Simulation summary

compound  symmetry  method  quadrupole coupling size (Mg) [MHz]  highest NQR line (Mg) [MHz]  field gradient Vzz (Zn) [×10²¹ V/m²]  field gradient's asymmetry (Zn)  quadrupole coupling size (Zn) [MHz]  highest NQR line (Zn) [MHz]
ScMg2Au2Zn2  R-3m, No. 166  r²SCAN  2.20  0.660  8.12  0.00  23.9  7.18